DFT results

* MgScPt₂Ga₂ (P3̄m1): DFT-LDA density of states within about 0.2 eV of the Fermi level 0.442 states/eV per atom
* silver jarosite (AgFe₃(SO₄)₂(OH)₆): r2SCAN+U (remark: without LO-TO splitting) top optical phonon 3575 cm⁻¹
* LaAgAl₅ (P4/mmm): r2SCAN meta-GGA (remark: metallic, and in good metals electrons carry most of the heat) bulk over shear modulus 1.61, longitudinal sound speed 5.40 km/s, transverse sound speed 3.15 km/s, mean sound speed 3.49 km/s, Debye temperature 380 K, minimum lattice thermal conductivity 0.87 W/(m K)
* In₂IrO₆ (P4₂/mnm): r2SCAN meta-GGA mean on site force constant (In) 234 N/m, mean on site force constant (Ir) 746 N/m, mean on site force constant (O) 218 N/m
* barium oxalate (BaC₂O₄) (P1̄): HSE06 hybrid DFT theoretical band gap 4.9 eV
* FeRh3Ga2 (P4/mmm): HSE06 hybrid DFT net moment 0.8 μB per atom
* Cu3MgMn4O12 (Im-3): HSE06 hybrid DFT sizes of the largest moments within atomic spheres (Mn) 2.59 μB, sizes of the largest moments within atomic spheres (Cu) 0.71 μB
* SrYCuSe₃ (Pnma): r2SCAN shifted to the HSE06 gap refractive index at long wavelengths 2.54, electronic permittivity 6.46, refractive index at 589 nm 2.75, birefringence at long wavelengths 0.071, birefringence at 589 nm 0.084, onset of direct absorption at 1 per μm 2.59 eV
* Mo₃Co₂N (P4₁32): r2SCAN meta-GGA quadrupole coupling size (Co) 4.72 MHz, highest NQR line (Co) 1.01 MHz, field gradient Vzz (N) 0.08 ×10²¹ V/m², field gradient's asymmetry (N) 0.00, quadrupole coupling size (N) 0.041 MHz, highest NQR line (N) 0.031 MHz
* Ni₃GeTe₂, 2D sheet, two layers, parallel, Te over Te: rVV10 density of states within about 0.2 eV of the Fermi level 0.638 states/eV per atom, binding energy of the two layers 0.394 J/m²
* Ba3AlHO4 (Pnma): r2SCAN shifted to the HSE06 gap refractive index at long wavelengths 1.88, electronic permittivity 3.55, refractive index at 589 nm 1.92, birefringence at long wavelengths 0.020, birefringence at 589 nm 0.021, Abbe number 34
* La₄PtTeSe₂ (P2/m): r2SCAN+rVV10 resistivity times mean free path along worst axis 47.9 ×10⁻¹⁶ Ω m²
* Rb₂KVH₆ (Fm3̄m): r2SCAN meta-GGA energy above hull 35 meV/atom, cohesive energy 2.35 eV/atom, density 2.62 g/cm³
* Fe2Mo3O8 (Cmc21): r2SCAN+U mean Bader charge (Fe) 1.51 e, mean Bader charge (Mo) 2.15 e, mean Bader charge (O) -1.18 e
* YTi₂Zn₉ (R3̄m): r2SCAN meta-GGA plasma frequency 3.71 eV, rms Fermi velocity 5.00 ×10⁵ m/s, resistivity times mean free path 19.1 ×10⁻¹⁶ Ω m², lowest plasma frequency 3.56 eV, highest plasma frequency 3.78 eV, resistivity times mean free path along best axis 18.5 ×10⁻¹⁶ Ω m²
* amorphous Zn₂₅.₁Ga₉.₇Sn₅.₃In₄O₅₆: r2SCAN+rVV10 (remark: a learned potential made the glass) density 5.903 g/cm³, Young's modulus 110.006 GPa, mean coordination of the cations 4.658, mean bond length 2.002 Å, formation energy -1.727 eV/atom